First-principles data

Formula & Symmetry & Functional & Remark & Total magnetic moment [μB/formula unit] \\
\hline
Heusler Co2MnGa & Fm-3m & WC & - & 4.08 \\
Co$_{2}$Fe$_{4}$MnNi & I4/mmm & HSE & another spin order may be lower & 19.80 \\
AgTi & Pmma & HSE & another spin order may be lower & 1.49 \\
MnS$_{2}$ & R$\bar{3}$m & optB88-vdW & other calculations of this phase find no net moment & 2.96 \\
O'3-NaNiO$_{2}$ & C2/m & vdW-DF3-opt2 & - & 1.0 \\
Ag$_{5}$VZn$_{4}$ & P4/mmm & HSEsol & another spin order may be lower & 2.76 \\
O$_{48}$PdSi$_{16}$Sn$_{7}$ & P2 & r²SCAN & - & 0.00 \\
MnO$_{5}$Sr$_{4}$ & P$\bar{1}$ & r²SCAN+U & - & 0.00 \\